First-principles data

[AM05] Sc4Ni4GaSi3 (P2/m) (remark: doubtful: it includes the strain energy of another functional's geometry): mixing enthalpy with respect to Imma ScNiGa and Imma ScNiSi = 3.999 meV atom⁻¹